First-principles data

## GaMn5 (C2/m), (111) slab
r²SCAN results
electron work function: 3.76 eV

## perovskite O3SmTi
HSE results
remark: 4f levels left out
calculated minimum vertical gap between the valence and conduction bands: 2.03 eV

## Sr2InTaO6 (Fm-3m), electrons
HSE06 + SOC results
Seebeck coefficient (1e+18 cm⁻³ doping, 300 K): -689 uV/K
Seebeck coefficient (1e+19 cm⁻³ doping, 300 K): -491 uV/K
Seebeck coefficient (1e+20 cm⁻³ doping, 300 K): -298 uV/K
Seebeck coefficient (1e+21 cm⁻³ doping, 300 K): -140 uV/K

## SSeSi (P21/c)
HSE results
calculated minimum vertical gap between the valence and conduction bands: 3.72 eV

## Ni2Y4Zn3 (P2/m)
r²SCAN results
elastic stiffness constant C11: 121 GPa
elastic stiffness constant C12: 38.7 GPa
elastic stiffness constant C13: 44.6 GPa
elastic stiffness constant C22: 98.5 GPa
elastic stiffness constant C23: 55.5 GPa
elastic stiffness constant C33: 110 GPa

## delafossite ScCuO2 (R-3m), Sn substituting for Sc, 1 in 13
MN15 results
calculated energy gap between occupied and unoccupied states: 2.951 eV
total spin moment ms of the cell: 1 μB
largest single-site spin moment (m_max): 0.443 μB

## Nb3Rh (Pm-3n), W substituting for Nb, 4.17% W
GGA-PBEsol results
near-Fermi-level density of states (DOS, window half-width ≈ 0.4 eV): 0.931 states/eV per atom

## NiO7P2Zn (P-1), at a temperature of 300 K
r²SCAN+U results
100 × F_cubic/F_harmonic at classical thermal displacements: 13
four-phonon share of heat-carrying phonon scattering in per cent: 8
percentage of κ_lat carried by phonon coherences: 11

## Ca5Sn3 (I4/mcm)
r²SCAN results
400–700 nm absorption cross section per volume of a sphere in water in the small-particle limit: 17 μm²/μm³
700–1350 nm absorption cross section per volume of a sphere in water in the small-particle limit: 2.5 μm²/μm³

## cassiterite (tin dioxide), Nb–vacancy defect pair (Nb(Sn)–V(Sn))
r²SCAN results
remark: the host may rearrange around Nb_Sn–v_Sn(0); Nb_Sn–v_Sn can rearrange into a lower defect
(0/2−) charge transition level above the VBM: 0.92 eV

## O4SeTe (Cc), interstitial O (O(i)), at the chemical potential limit most favorable to the defect
r²SCAN with HSE06 band edges results
remark: further charges may be stable
formation energy (charge 0, Fermi level at VBM): 2.06 eV
formation energy (charge -2, Fermi level at VBM): 5.14 eV

## As4CsF13 (I-4), holes in the valence band
HSE06 + SOC results
remark: The holes are so heavy that they may hop rather than move in bands, which the calculation assumes
Seebeck coefficient (1e+18 cm⁻³ doping, 600 K): 764 uV/K
Seebeck coefficient (1e+19 cm⁻³ doping, 600 K): 565 uV/K
Seebeck coefficient (1e+20 cm⁻³ doping, 600 K): 367 uV/K
Seebeck coefficient (1e+21 cm⁻³ doping, 600 K): 170 uV/K

## TiIrAl3 (Pm-3m)
r²SCAN results
⟨q_Bader⟩(Ti): 1.05 e
⟨q_Bader⟩(Ir): -4.93 e
⟨q_Bader⟩(Al): 1.29 e

## Mg5O6V (P4/mmm)
r²SCAN results
modulus of rigidity (G): 130 GPa
elastic modulus: 311 GPa

## Ca4O10Zr3 (I4/mmm)
MACE-MPA-0 (machine-learned potential) results
formation energy from the elements: -3.21 eV/atom

## C7H9NO (P21/c)
r²SCAN+rVV10 results
occupation n_2p per C atom: 2.8
VBM-referenced center of mass of the occupied C 2p partial DOS: -5.34 eV
occupation n_1s per H atom: 0.6
VBM-referenced center of mass of the occupied H 1s partial DOS: -6.44 eV
occupation n_2p per O atom: 4.7
VBM-referenced center of mass of the occupied O 2p partial DOS: -5.49 eV

## Ti3Mn (Immm)
HSE results
remark: without LO-TO splitting
highest phonon wavenumber at q = 0 (without LO–TO splitting): 299 cm^-1

## Na2CrPN4 (I-4)
r²SCAN results
calculated bandgap: 0.00 eV

## AgCu2RhSc4 (R-3m)
r²SCAN results
⟨q_Bader⟩(Sc): 1.53 e
⟨q_Bader⟩(Rh): -2.14 e
⟨q_Bader⟩(Cu): -1.23 e
⟨q_Bader⟩(Ag): -1.52 e

## Ta2N (P-31m), dilute Mn solute
r²SCAN results
remark: it replaces Ta
solution energy at the solubility limit: 0.92 eV
solute relaxation volume: -1.8 Å³ per solute atom
magnetic moment m of the solute: 3.4 μB

## AgMn4Se8Zn (F-43m)
r²SCAN results
remark: metallic, and in good metals electrons carry most of the heat
Pugh's ratio B/G: 3.66
longitudinal elastic wave velocity (vl): 4.05 km s⁻¹
transverse acoustic velocity: 1.81 km s⁻¹
vm: 2.05 km s⁻¹
Debye temperature θD: 218 K
minimum lattice thermal conductivity: 0.55 W/(m K)

## La2O5Sb (P-1)
r²SCAN+rVV10 results
density: 6.39 g/cm^3
formation energy with respect to competing phases: 74 meV atom⁻¹
atomization energy per atom: 6.17 eV/atom

## Hf4N4Nb (I4/m)
MACE-MPA-0 (machine-learned potential) results
bulk elastic modulus: 248 GPa

## AlAu2Sc (P63/mmc)
r²SCAN results
formation energy from the elements: -0.76 eV/atom

## As3P3Sc10 (P-62m)
r²SCAN results
paramagnetic Curie–Weiss temperature: 144 K

## F5NaORb2Zr (I4mm)
HSE results
formation energy from the elements: -3.25 eV/atom

## ClH3Li4O3 (P21/m), conduction electrons
HSE06 + SOC results
Seebeck coefficient (1e+18 cm⁻³ doping, 300 K): -430 uV/K
Seebeck coefficient (1e+19 cm⁻³ doping, 300 K): -237 uV/K
Seebeck coefficient (1e+20 cm⁻³ doping, 300 K): -82 uV/K

## MnIrAsO6 (P-31c)
r²SCAN+U results
⟨q_Bader⟩(Mn): 1.71 e
⟨q_Bader⟩(Ir): 2.00 e
⟨q_Bader⟩(As): 2.79 e
⟨q_Bader⟩(O): -1.08 e

## Ca2NiPtO6 (P21/c)
r²SCAN+U results
⟨V_Bader⟩(Ca): 11.0 Å^3
⟨V_Bader⟩(Ni): 8.3 Å^3
⟨V_Bader⟩(Pt): 11.3 Å^3
⟨V_Bader⟩(O): 11.9 Å^3

## SiSn3Zr5 (P63/mcm), (0001) slab
r²SCAN results
specific surface energy: 1.71 J m⁻²

## Ga5Ir (I4/mcm)
r²SCAN results
⟨q_Bader⟩(Ir): -1.41 e
⟨q_Bader⟩(Ga): 0.28 e

## Au2Ca2Zn3 (C2/m)
r²SCAN results
spectral width of the hyperbolic regime: 0.00 eV
mean interband ε″ (800–2500 nm): 47